Computed values

Within r2SCAN+rVV10, PtBr (R-3m) is found to have a mean Bader basin volume (Pt) of 17.5 Å³ and a mean Bader basin volume (Br) of 26.5 Å³.

Within DFT (r2SCAN), MgRh2Al2 (P4/mbm) is found to have a mean Bader basin volume (Mg) of 6.2 Å³, a mean Bader basin volume (Rh) of 27.2 Å³ and a mean Bader basin volume (Al) of 7.0 Å³.

Within DFT (r2SCAN), LiYMgCl6 (P-31c) is found to have a mean Bader basin volume (Li) of 4.2 Å³, a mean Bader basin volume (Y) of 13.9 Å³, a mean Bader basin volume (Mg) of 5.5 Å³ and a mean Bader basin volume (Cl) of 31.8 Å³.

Within DFT (r2SCAN), AgF (P6_3/mmc) is found to have a mean Bader basin volume (Ag) of 16.9 Å³ and a mean Bader basin volume (F) of 11.5 Å³.